DFT results

Calculations on Ca2BiNbO6 (C2/m) with PBEsol yield a cell volume (20 atoms) of 275.4 Å³. With PBE, we obtain for TiTaNb2 (Pmmm) a cell volume of 71.67 Å³, a number of atoms in the cell of 4 and a volume per atom of 17.92 Å³. Calculations on Rb3CuAg2Sb2 (C2/m) with r²SCAN yield a cell volume (Z = 2) of 528.8 Å³. With HSE06, we obtain for CdGaSbTe (R3m) a cell volume (hexagonal axes, Z = 3) of 382.8 Å³ and a volume per atom of 31.90 Å³. With MACE-MPA-0 (machine-learned potential), we obtain for MgYPdAg (F-43m) a cell volume of 327.3 Å³ and a number of atoms in the cell of 16. Calculations on FePt4 (I4/m) with MEAM (force field) yield a cell volume (10 atoms) of 144.1 Å³. Calculations on InBN2 (Cm) with PET-OMAD-S (machine-learned potential) yield a cell volume (Z = 4) of 161.9 Å³. With PET-OMATPES (a learned potential that was trained on r2SCAN), at its own relaxed structure and not DFT's, we obtain for indium(III) telluride (Imm2) a cell volume of 371.0 Å³ and a number of atoms in the cell of 10. With PBEsol, we obtain for Si6CSn2Ge3 (C2) a cell volume (Z = 2) of 491.1 Å³ and a volume per atom of 20.46 Å³. Calculations on Mg2InAl2 (P2/m) with PBEsol yield a cell volume of 100.7 Å³ and a number of atoms in the cell of 5. Calculations on WTi3Si3Ge (Pm) with r²SCAN yield a cell volume (Z = 1) of 120.3 Å³. Calculations on Sn12As2P7 (P3m1) with r²SCAN yield a cell volume (21 atoms) of 497.3 Å³. Calculations on CuCd2AlTe4 (I-42m) with r2SCAN+rVV10 yield a cell volume of 489.6 Å³, a number of formula units Z of 2 and a volume per atom of 30.60 Å³. Calculations on CaAuGe (P63/mmc) with PBEsol yield a cell volume of 126.8 Å³ and a number of atoms in the cell of 6. With SevenNet-0 (machine-learned potential), we obtain for RbReF6 (Fm-3m) a cell volume (Z = 4) of 843.5 Å³. Calculations on CdSc2O4 (Pnma) with HSEsol yield a cell volume of 317.8 Å³ and a number of formula units Z of 4. With r2SCAN+D3(BJ), we obtain for lanthanum disilicate (P21) a cell volume of 500.8 Å³, a number of atoms in the cell of 44 and a volume per atom of 11.38 Å³. With r²SCAN, we obtain for BeCAs2 (I-42d) a cell volume of 489.1 Å³ and a number of formula units Z of 8. Calculations on PbFeO3 (R3) with r2SCAN+U yield a cell volume (hexagonal axes) of 369.9 Å³, a number of formula units Z of 6 and a volume per atom of 12.33 Å³. Calculations on Pt3Ag5 (Cmmm) with PBEsol yield a cell volume (16 atoms) of 254.3 Å³. Calculations on KCaBr3 (Cmcm) with r²SCAN yield a cell volume (20 atoms) of 645.8 Å³. Calculations on Sr3Pd4In2 (C2/m) with r²SCAN yield a cell volume (Z = 2) of 452.3 Å³ and a volume per atom of 25.13 Å³. Calculations on Nb4ZnC2P (P-6m2) with MACE-MPA-0 (machine-learned potential) yield a cell volume (8 atoms) of 114.8 Å³ and a volume per atom of 14.35 Å³. With r²SCAN, we obtain for RaBa3O4 (Pm-3m) a cell volume of 175.0 Å³ and a number of formula units Z of 1. With rVV10, we obtain for α-cristobalite silica a cell volume (Z = 4) of 166.8 Å³. With r²SCAN, we obtain for VB2AsO8 (P-4) a cell volume of 147.0 Å³ and a number of atoms in the cell of 12. Calculations on Sn7S2Se2Te3 (C2/m) with PET-OMat-S (machine-learned potential) yield a cell volume (28 atoms) of 815.0 Å³. Calculations on TlZrTe2 (P-3m1) with r²SCAN yield a cell volume (Z = 1) of 124.2 Å³. Calculations on scandium(III) sulfide (C2/m) with PBEsol yield a cell volume of 408.9 Å³, a number of atoms in the cell of 20 and a volume per atom of 20.45 Å³. Calculations on body-centered cubic potassium with PBEsol (remark: doubtful) yield a cell volume of 141.4 Å³, a number of atoms in the cell of 2 and a volume per atom of 70.72 Å³. Calculations on ScPt5Si (P4/mmm) with MS-PBEl yield a cell volume (Z = 1) of 108.2 Å³ and a volume per atom of 15.45 Å³. With LDA, we obtain for beta-tin silicon (I41/amd) a cell volume (4 atoms) of 59.81 Å³.